Calculations on CuMnF4 in P2/c with r2SCAN+U yield a magnetization of 0.65 T and an E(lowest non-FM order) − E(FM) of -49 meV per magnetic atom.
Calculations on CrTiF5 in C2/c with DFT-r2SCAN yield a magnetization of 0.60 T. In the lab, CrTiF5 (C2/c) shows a saturation moment per atom of 0.254 μB.
With r2SCAN+U, we obtain for Li10Ni27Sn3O40 in P1 (remark: the magnetic order is undecided) a magnetization of 0.06 T and an E(lowest non-FM order) − E(FM) of -32 meV per magnetic atom.
With DFT-r2SCAN, we obtain for KNiCoSe2 in I-4m2 a magnetization of 0.00 T, an absolute DOS spin polarization at EF of 0.0 % and an E(lowest non-FM order) − E(FM) of -4.7 meV per magnetic atom.
Calculations on Rh2CoGa in Fm-3m with DFT-r2SCAN yield a magnetization of 0.66 T, an absolute DOS spin polarization at EF of 87 % and an E(lowest non-FM order) − E(FM) of 98 meV per magnetic atom.
With r2SCAN+U, we obtain for iron tetrafluoride in P42/mnm a magnetization of 0.00 T and an E(lowest non-FM order) − E(FM) of -110 meV per magnetic atom.
Calculations on CaFe2Si2 in I4/mmm with DFT-r2SCAN (remark: the magnetic order is undecided) yield a magnetization of 0.60 T, an absolute DOS spin polarization at EF of 58 % and an E(lowest non-FM order) − E(FM) of 2.7 meV per magnetic atom.
Calculations on Ra2CrNbO6 in Fm-3m with r2SCAN+U yield a magnetization of 0.00 T.